* Cd2TeSe (P3m1): r2SCAN+rVV10 hole eff. mass (ab plane) 0.58 m_0, hole effective mass along the c axis 2.3 m_0